DFT results

SrCrCuAs2 (space group I-4m2)
functional: DFT-r2SCAN
magnetization M: 0.6 μB per atom